Calculated properties

| Formula | Space group | Functional | Result |
|---|---|---|---|
| Ca<sub>8</sub>Pt<sub>2</sub>Rh<sub>3</sub> | No. 65 | r2SCAN | states at the Fermi level per eV per atom of its element (Ca 3d) 0.38; states at the Fermi level per eV per atom of its element (Rh 4d) 0.46; states at the Fermi level per eV per atom of its element (Pt 5d) 0.069 |
| B<sub>2</sub>Co<sub>5</sub>Hf<sub>2</sub>Mn | No. 127 | r2SCAN | states at the Fermi level per eV per atom of its element (Hf 5d) 0.28; states at the Fermi level per eV per atom of its element (Mn 3d) 0.11; states at the Fermi level per eV per atom of its element (Co 3d) 0.28; states at the Fermi level per eV per atom of its element (B 2p) 0.092 |
| Cu<sub>4</sub>Sc<sub>2</sub>Si<sub>4</sub>Y | No. 71 | r2SCAN | states at the Fermi level per eV per atom of its element (Y 4d) 0.42; states at the Fermi level per eV per atom of its element (Sc 3d) 0.35; states at the Fermi level per eV per atom of its element (Cu 3d) 0.079; states at the Fermi level per eV per atom of its element (Si 3p) 0.16 |
| MoO<sub>6</sub>TaV | No. 163 | r2SCAN+U | states at the Fermi level per eV per atom of its element (Ta 5d) 0.006; states at the Fermi level per eV per atom of its element (V 3d) 0.15; states at the Fermi level per eV per atom of its element (Mo 4d) 0.030; states at the Fermi level per eV per atom of its element (O 2p) 0.015 |
| Co<sub>3</sub>Hf<sub>2</sub>Ni<sub>4</sub> | No. 69 | r2SCAN | states at the Fermi level per eV per atom of its element (Hf 5d) 0.57; states at the Fermi level per eV per atom of its element (Co 3d) 0.71; states at the Fermi level per eV per atom of its element (Ni 3d) 0.54 |
| Ni<sub>6</sub>RhV | No. 38 | r2SCAN | states at the Fermi level per eV per atom of its element (V 3d) 0.91; states at the Fermi level per eV per atom of its element (Ni 3d) 1.26; states at the Fermi level per eV per atom of its element (Rh 4d) 0.78 |
| GdRu2SiC | Cmcm | r2SCAN | states at the Fermi level per eV per atom of its element (Gd 5d) 0.39; states at the Fermi level per eV per atom of its element (Gd 4f) 0.025; states at the Fermi level per eV per atom of its element (Ru 4d) 0.67; states at the Fermi level per eV per atom of its element (Si 3p) 0.17; states at the Fermi level per eV per atom of its element (C 2p) 0.14 |
| Hf2GaN | R-3m | r2SCAN | states at the Fermi level per eV per atom of its element (Hf 5d) 0.49; states at the Fermi level per eV per atom of its element (Ga 4s) 0.021; states at the Fermi level per eV per atom of its element (Ga 4p) 0.17; states at the Fermi level per eV per atom of its element (N 2p) 0.067 |